Computed values

tetragonal Hf3 In1 Zn2 [P4/mmm] by r²SCAN -> bulk modulus B 113 GPa
NaNdS2 [R-3m], (0001) surface, ending in half a plane of Na over S, from the bulk band edges by r²SCAN (remark: 4f levels left out) -> VBM depth below vacuum 3.83 eV
tetragonal Fe7 Si1 [I4/mmm], (101) face, top layer half a layer of Si, then Fe by r²SCAN -> surface formation energy 2.55 J m-2
Pnma PtSi(100) on Fdd2 Ba3P4(010) by r2SCAN+rVV10 (remark: this method failed a lab check: work of separation) -> work of separation (WoS) 1.61 J m-2
orthorhombic Ce2 La1 O8 U1 [Pmmm] by r2SCAN+U -> enthalpy of formation -3.74 eV atom⁻¹
monoclinic Ba1 C2 N2 Se2 [C2/c] by PET-OMat-S (machine-learned potential) (remark: without LO-TO splitting) -> highest Γ-point phonon frequency 2070 1/cm
orthorhombic ordered NiGe0.5Si0.5 [Pmc21] by r²SCAN -> ωp (E ∥ a) 5.5 eV, b-axis plasma energy 4.8 eV, ωp (E ∥ c) 5.5 eV
rhombohedral lanthanum cobaltate [R-3c] by LDA -> electronic DOS in a window of about ±0.2 eV centered on the Fermi energy 0.698 states/eV per atom